With r2SCAN meta-GGA, we obtain for Fe2Ga5Si (Pnnm, No. 58) a total magnetic moment of 1.00 μB per formula unit.
Calculations on VPdSi (Pnma, No. 62) with HSE03 (remark: other calculations of this phase find no net moment) yield a total spin moment of 2.08 μB per formula unit.
Calculations on NaCu2S2 (P4mm) with r2SCAN meta-GGA yield a magnetic moment of 0.00 μB/formula unit.
Calculations on Zn2SiO5 (Imm2) with r2SCAN+rVV10 yield a net magnetic moment of 0.00 μB per formula unit.